Simulation summary

NbN/2.5 nm HfO2/0.4 nm SiO2 gate stack (cap plane: 3 Sc, O plane: 2 N) / GGA-PBE / work of separation: 4.29 J/m²
SrIrO3/AO-terminated BaZrO3 heterostructure at a strain of −1.5% / PBE / work of separation: 2.96 J/m²